## n = 2 Ruddlesden–Popper Ti2Sr3O7
B3LYP results
unit cell volume (Z = 2): 315.6 Å³

## rock-salt TmN
SCAN results
unit cell volume: 110.2 Å³
number of atoms in the cell: 8

## cubic YCa3Se3I in Pm-3m, no. 221
r2SCAN+rVV10 results
unit cell volume (Z = 1): 208.1 Å³

## trigonal WHfN2 in P3m1, no. 156
SevenNet-0 (machine-learned potential) results
cell volume V (16 atoms): 172.3 Å³
volume per atom: 10.77 Å³

## orthorhombic Cu3Sb in Cmcm, no. 63
r2SCAN results
volume of the conventional unit cell (Z = 4): 238.6 Å³
volume per atom: 14.91 Å³

## orthorhombic W2SiB in Cmcm, no. 63
r2SCAN results
unit cell volume: 194.4 Å³
number of atoms in the cell: 16

## orthorhombic CoEu2BaO5 in Immm, no. 71
r2SCAN+U results
cell volume V (Z = 2): 258.1 Å³

## rhombohedral ScLiF4 in R-3m, no. 166
r2SCAN results
unit cell volume (hexagonal axes): 198.0 Å³
number of formula units Z: 3